First-principles data

C14H24Ag2F4O4S4 (P-1, No. 2) / r2SCAN+rVV10 / average electron effective mass: 8.20 m_0
K3CuAg2C6 (C2/m, No. 12) / GGA-PBEsol (remark: doubtful: it relaxed to a cell whose proportions differ from the given one's by over 8%) / average electron effective mass: 0.54 m_0
SrGe2O3S2 (P2_1/c, No. 14) / r²SCAN / average electron effective mass: 0.40 m_0
La3Re2O10 (C2/m, No. 12) / r²SCAN / average electron effective mass: 4.00 m_0
Mg3P2 (P-3m1, No. 164) / r²SCAN / average electron effective mass: 0.35 m_0
MgY2SiO6 (R-3, No. 148) / r²SCAN / average electron effective mass: 1.23 m_0
InAl3N4 (Cm) / r²SCAN / average electron effective mass: 0.27 m_0
RbIBr2 (R-3m, No. 166) / PBEsol+D4 / average electron effective mass: 0.67 m_0